Simulation summary

LDA predicts that SnGe in P63/mmc, hexagonal has a cell volume V (4 atoms) of 91.44 Å³.

r2SCAN+rVV10 gives U3Sb2As3 in I4/mmm a unit cell volume (Z = 2) of 398.9 Å³.